Li3LaS3 [R-3] was studied in DFT-r2SCAN, where its total magnetic moment per formula unit equals 0.00 μB.
Within r²SCAN+rVV10, ZnRu15C64O64 [C2/m] is found to have a total magnetic moment per formula unit of 0.00 μB.
Within optB86b-vdW, NbSe2I2 [C2/m] is found to have a total magnetic moment per formula unit of 0.00 μB.
Within DFT (LDA), MnCl2 [P-3m1] (remark: not the ground state) is found to have a total magnetic moment per formula unit of 5.00 μB.
SrEr2O4 [Pnma] was studied in r²SCAN+rVV10 (remark: 4f moments left out), where its total magnetic moment per formula unit equals 0.00 μB.
Li2BeSiO4 [Pc] was studied in DFT-r2SCAN, where its total magnetic moment per formula unit equals 0.00 μB.
Within DFT-r2SCAN, ScCoSi [P-62m] (remark: the magnetic order is undecided) is found to have a total magnetic moment per formula unit of 0.34 μB.
MgCrO4 [Cmcm] was studied in r²SCAN+U, where its total magnetic moment per formula unit equals 0.00 μB.
Cr4V2Si5 [Ibam] was studied in DFT-PBE, where its total magnetic moment per formula unit equals 2.67 μB.
HgZn3Al2 [P6_3/mmc] was studied in DFT-r2SCAN, where its total magnetic moment per formula unit equals 0.00 μB.
Within DFT-r2SCAN, Cs3AgSi5 [Imm2] is found to have a total magnetic moment per formula unit of 0.00 μB.
CoAlSi [P4/nmm] was studied in DFT-r2SCAN, where its total magnetic moment per formula unit equals 0.00 μB.
SrCa2SnTe4 [Cm] was studied in DFT-r2SCAN, where its total magnetic moment per formula unit equals 0.00 μB.
LaYFe2O6 [P4/mmm] was studied in DFT-PBEsol (remark: another spin order may be lower), where its total magnetic moment per formula unit equals 5.81 μB.
Within DFT-r2SCAN, FeCo2 [P-3m1] is found to have a total magnetic moment per formula unit of 6.22 μB.
Nb2ZnC [P6_3/mmc] was studied in DFT-r2SCAN, where its total magnetic moment per formula unit equals 0.00 μB.